a test of r²SCAN's magnetic order (no splitting calculated) run on monoclinic Cu₂Li₂GeO₅ (C2) finished: mean altermagnetic splitting in HSE06 = 0.000 eV
a test of r²SCAN's magnetic order (no splitting calculated) run on NaCrH4 (P21/c) finished: mean altermagnetic splitting in HSE06 = 0.000 eV
a test of r²SCAN's magnetic order (no splitting calculated) run on brown phase CuNd₂BaO₅ finished: mean altermagnetic splitting in HSE06 = 0.000 eV
a study of an altermagnet's splitting in HSE06 (with r²SCAN+rVV10's k-mesh correction) run on orthorhombic MnSe₂H₂ (Fdd2) (remark: from a coarse k-mesh) finished: mean altermagnetic splitting in HSE06 = 0.036 eV
a study of an altermagnet's splitting in HSE06 (with r²SCAN's k-mesh correction) run on monoclinic VFeCuO₅ (C2/c) (remark: from a coarse k-mesh) finished: mean altermagnetic splitting in HSE06 = 0.057 eV
a test of r²SCAN+U's magnetic order (no splitting calculated) run on NiNb2O6 (Pbcn) finished: mean altermagnetic splitting in HSE06 = 0.000 eV
a study of an altermagnet's splitting in HSE06 (with r²SCAN+rVV10's k-mesh correction) run on tetragonal FeMnCuTl₂S₄ (P4₂22) (remark: from a coarse k-mesh) finished: mean altermagnetic splitting in HSE06 = 0.055 eV
a study of an altermagnet's splitting in HSE06 (with r²SCAN+U's k-mesh correction) run on orthorhombic manganese orthogermanate (Fddd) (remark: from a coarse k-mesh) finished: mean altermagnetic splitting in HSE06 = 0.149 eV
a test of r²SCAN's magnetic order (no splitting calculated) run on rhombohedral MnCaLi₃N₃ (R3̄) finished: mean altermagnetic splitting in HSE06 = 0.000 eV
a study of an altermagnet's splitting in HSE06 (with r²SCAN+U's k-mesh correction) run on monoclinic SnMnO₂ (Cc) finished: mean altermagnetic splitting in HSE06 = 0.126 eV
a study of an altermagnet's splitting in HSE06 (with r²SCAN+U's k-mesh correction) run on perovskite thulium orthochromite (remark: from a coarse k-mesh) finished: mean altermagnetic splitting in HSE06 = 0.023 eV
a test of r²SCAN+U's magnetic order (no splitting calculated) run on CoMnF6 (P2/c) finished: mean altermagnetic splitting in HSE06 = 0.000 eV